Simulation summary

| Formula | Space group | Functional | Result |
|---|---|---|---|
| cadmium metagermanate perovskite | Pnma, orthorhombic | r2SCAN meta-GGA | cell volume V (20 atoms) 205.4 Å³; volume per atom 10.27 Å³ |
| Hg2SeBr2 | I-4m2, tetragonal | HSE06+D3 | volume of the conventional unit cell 307.4 Å³; number of atoms in the cell 10; volume per atom 30.74 Å³ |
| NbSiTe | P4/nmm | r2SCAN+rVV10 | unit cell volume 126.1 Å³; number of atoms in the cell 6; volume per atom 21.02 Å³ |
| Hg3SbS4 | P-43m, cubic | optB88-vdW | volume of the unit cell 237.2 Å³; number of atoms in the cell 8 |